When CoIr7 [Fm-3m] is calculated with DFT-PBEsol, the elastic constant C44 is 252.9 GPa, the largest spin moment on one atom is 1.525 μB, the Poisson's ratio (Hill average) is 0.225, the longitudinal speed of sound in a polycrystal is 5.336 km/s, the transverse speed of sound in a polycrystal is 3.178 km/s and the elastic Debye temperature is 437.8 K. When Nb5Cu4Si4 [I4/m] is calculated with DFT (r2SCAN), the energy of formation is -0.54 eV per atom. When Nd5Co19B6 [P6/mmm] is calculated with DFT (r2SCAN), the energy of formation is -0.17 eV per atom. We ran HSE12 on Hf2ZrSnS8 [C2/m] and found that its calculated smallest direct gap is 2.106 eV and its hole mass (harmonic mean over directions) is 0.776 m_e. We ran DFT (r2SCAN) on Au2SbTe [R-3m] and found that its states at the Fermi level per eV per atom of its element (Au 5d) is 0.16, its states at the Fermi level per eV per atom of its element (Sb 5s) is 0.049, its states at the Fermi level per eV per atom of its element (Sb 5p) is 0.66, its states at the Fermi level per eV per atom of its element (Te 5s) is 0.020 and its states at the Fermi level per eV per atom of its element (Te 5p) is 0.75. We ran DFT (r2SCAN) on SrNi3Zn2 [P6/mmm] and found that its interband ε2 (3 eV) is 10 and its interband ε2 (5 eV) is 4.8. When calcite-type InBO3 [R-3c] is calculated with GW (G0W0@r2SCAN), the calculated band gap is 5.56 eV. In the lab, it shows a band gap of 5.3 eV (calcite type, powder). When HfCu4Si2 [P4_2/mnm] is calculated with DFT (r2SCAN), the calculated band gap is 0.00 eV. We ran r2SCAN+rVV10 on C2H14N2O6P2 [P21/c] and found that its electrons per atom (filled shells, O 2p) is 5.0, its band centre from the valence band top (filled shells, O 2p) is -2.30 eV, its electrons per atom (filled shells, N 2p) is 3.9 and its band centre from the valence band top (filled shells, N 2p) is -6.28 eV. When Yb2PdWO6 [C2/m] is calculated with hybrid DFT (HSE06), the sizes of the largest moments within atomic spheres (Pd) is 0.71 μB and the sizes of the largest moments within atomic spheres (Yb) is 0.57 μB. When the Ag2CuGeSe4 (102) surface [I-42m] is calculated with r2SCAN+rVV10, the surface energy is 0.50 J/m². When a randomly mixed alloy of AlxGa1−xN (x = 0.883) [P6_3mc] is calculated with hybrid DFT (HSE06), the calculated band gap with spin-orbit coupling is 5.25 eV and the calculated gap bowing is 0.64 eV. When K2ZnSnBi2 [P3m1] is calculated with HISS, the lowest optical phonon at the zone centre (negative if imaginary) is 13.09 cm⁻¹. When Na2PtSe2 [Cmc21] is calculated with DFT (r2SCAN), the highest polar longitudinal frequency is 234 cm-1. We ran DFT (r2SCAN) on Y3Ir3In2Sn [Amm2] and found that its electrons per atom (filled shells, In 5p) is 2.1, its band centre from the Fermi level (filled shells, In 5p) is -2.88 eV, its electrons per atom (filled shells, Sn 5s) is 1.3, its band centre from the Fermi level (filled shells, Sn 5s) is -8.11 eV, its electrons per atom (filled shells, Sn 5p) is 2.7 and its band centre from the Fermi level (filled shells, Sn 5p) is -3.37 eV. We ran DFT (r2SCAN) on the Co4N (110) surface [Pm-3m] (outermost layer a half-occupied layer of Co2N, subsurface 2 Co) and found that its outer atoms move out from slab middle (N) is 0.09 Å. When SbTeSe glass (atomic ratio Sb:Te:Se = 53:27:20) is calculated with r2SCAN with HSE06's shift (remark: a learned potential made the glass; this method failed a lab check: Tauc gap, between like materials), the calculated Tauc gap is 0.492 eV. When MgWRh2 [P4/mmm] (+4.5% biaxial strain in the (100) plane, other dimensions held) is calculated with DFT-PBEsol, the calculated band gap is 0.00 eV. When a V_{Te} center in ZnIn2TeSe3 [P1] is calculated with r2SCAN+rVV10 with HSE06 band edges, the transition level above valence band (+2/0) is 0.22 eV and the transition level below conduction band (+2/0) is 1.44 eV. We ran DFT (r2SCAN) on InGaSn [I4mm] and found that its field gradient Vzz (In) is -0.62 ×10²¹ V/m², its field gradient's asymmetry (In) is 0.00, its quadrupole coupling size (In) is 11.5 MHz, its highest NQR line (In) is 1.92 MHz, its field gradient Vzz (Ga) is -1.97 ×10²¹ V/m² and its field gradient's asymmetry (Ga) is 0.00. When Sc4Bi3Te [Cmmm] is calculated with r2SCAN+rVV10, the reflectance (450 nm) is 44 %, the reflectance (550 nm) is 43 %, the reflectance (633 nm) is 42 % and the reflectance (650 nm) is 41 %. When MoNi [P2_1/m] is calculated with EAM (force field) (remark: without LO-TO splitting), the top optical phonon is 260 cm⁻¹. When Pd3InAs3 [P2_1] is calculated with r2SCAN+rVV10, the energy of formation is -0.38 eV per atom. When CsNdHgTe3 [Cmcm] is calculated with r2SCAN+rVV10, the volume is 37.9 Å³ per atom.